First-principles data

With AM05, we obtain for BaSrCa2Sb2 (I4mm) (remark: doubtful: it includes the strain energy of another functional's geometry) a mixing enthalpy with respect to I4/mmm SrCaSb and I4/mmm BaCaSb of 4.720 meV atom⁻¹.